1. Ni$_2$Sc$_7$Te$_2$ (Imm2, no. 44): SevenNet-l3i5 (machine-learned potential) conventional cell volume (22 atoms) 473.4 Å³
2. Ge$_3$Sn$_5$ (Cm, no. 8): PET-OMat-S (machine-learned potential) conventional cell volume (16 atoms) 506.9 Å³
3. AlB$_3$PSb$_3$ (Pm, no. 6): GGA-PBEsol conventional cell volume (Z = 1) 150.8 Å³
4. Co$_4$MgSc$_5$ (P4/mmm, no. 123): r²SCAN conventional cell volume (10 atoms) 172.3 Å³, volume per atom 17.23 Å³
5. Be$_3$FePd$_2$ (P4/mmm, no. 123): r²SCAN conventional cell volume 63.90 Å³, number of atoms in the cell 6
6. wurtzite SZn (P6$_3$mc, no. 186): PET-OMAD-S (machine-learned potential) conventional cell volume 76.91 Å³, number of formula units Z 2
7. ScNiIr (Imma): r²SCAN conventional cell volume 179.0 Å³, number of atoms in the cell 12
8. MnPd$_2$Sn (Fm$\bar{3}$m, no. 225): PET-OMATPES (a learned potential that was trained on r2SCAN), at its own relaxed structure and not DFT's conventional cell volume (16 atoms) 261.3 Å³
9. SbH3 (Ama2): CHGNet 0.3.0+D3(BJ) (machine-learned potential) conventional cell volume 178.0 Å³, number of atoms in the cell 16, volume per atom 11.12 Å³
10. Co$_4$FeMn (P6/mmm, no. 191): GGA-PBEsol conventional cell volume (Z = 1) 65.52 Å³, volume per atom 10.92 Å³
11. LiGaSnF6 (Pc): r²SCAN conventional cell volume 243.5 Å³, number of atoms in the cell 18
12. CdSnMo2O6 (R3): r2SCAN+U conventional cell volume (hexagonal axes) 376.5 Å³, number of atoms in the cell 30
13. ABW-type AlO$_4$RbSi: r²SCAN conventional cell volume 429.5 Å³, number of atoms in the cell 28
14. CaCuAuSn2 (P1): SevenNet-0 (machine-learned potential) conventional cell volume 467.8 Å³, number of formula units Z 4
15. Mo3Ga3Ge2As (Fdd2): r2SCAN+rVV10 conventional cell volume 1078 Å³, number of formula units Z 8
16. As$_2$CaPd$_2$ (I4/mmm, no. 139): PET-MAD-S 1.6 (machine-learned potential) conventional cell volume (10 atoms) 189.4 Å³
17. AlN$_2$Zr (P$\bar{3}$m1, no. 164): GGA-PBEsol conventional cell volume (4 atoms) 41.46 Å³
18. Au$_2$InNi (I4/mmm, no. 139): SevenNet-l3i5 (machine-learned potential) conventional cell volume 138.3 Å³, number of atoms in the cell 8
19. Bi$_2$Pd (I4/mmm, no. 139): r2SCAN+rVV10 conventional cell volume (Z = 2) 147.7 Å³, volume per atom 24.61 Å³
20. YTaO4 (P-4m2): GGA-PBE conventional cell volume (6 atoms) 69.82 Å³
21. Y2In (Pnma): r²SCAN conventional cell volume (12 atoms) 346.4 Å³
22. Cu2TeI3Br3 (P1): r2SCAN+rVV10 conventional cell volume (9 atoms) 283.1 Å³
23. SSe$_3$SnZr (P3m1, no. 156): r2SCAN+D3(BJ) conventional cell volume 150.0 Å³, number of atoms in the cell 6
24. In2Ga2S3Se (R3m): r2SCAN+D3(BJ)+SOC conventional cell volume (hexagonal axes) 593.6 Å³, number of atoms in the cell 24, volume per atom 24.73 Å³
25. AlN$_3$Y$_2$ (Immm, no. 71): PBE0+SOC conventional cell volume (Z = 2) 151.5 Å³, volume per atom 12.63 Å³
26. orthorhombic N$_2$SiZn: HSE conventional cell volume 164.6 Å³, number of formula units Z 4
27. BiHg$_4$S$_4$Tl (F$\bar{4}$3m, no. 216): r2SCAN+rVV10 conventional cell volume (Z = 4) 1513 Å³, volume per atom 37.82 Å³
28. In3GaSbAs3 (Amm2): PET-OMat-S (machine-learned potential) conventional cell volume (16 atoms) 475.9 Å³, volume per atom 29.74 Å³
29. YNi3Rh2 (P6/mmm): rSCAN (remark: doubtful) conventional cell volume 88.26 Å³, number of formula units Z 1
30. CoPt5Zn4 (P4/mmm): rVV10 conventional cell volume (10 atoms) 147.5 Å³, volume per atom 14.75 Å³
31. RbTlSe2 (I4/mcm): r2SCAN+rVV10 conventional cell volume (16 atoms) 487.8 Å³
32. Mg4La2PtPd (Amm2): SevenNet-0 (machine-learned potential) conventional cell volume (16 atoms) 382.6 Å³